Simulation summary

formula  space group  functional  result
Sc3AlB4  Pmmm  r2SCAN  unit cell volume (Z = 1) 97.28 Å³
Pd6CuSn2  P4_2/mnm  r2SCAN  unit cell volume 280.6 Å³; number of formula units Z 2; volume per atom 15.59 Å³
BeOsPb  I4mm  PET-OMat-S (machine-learned potential)  conventional cell volume (Z = 2) 97.53 Å³
TiCu5In2  P4/mmm  r2SCAN  volume of the unit cell (8 atoms) 116.0 Å³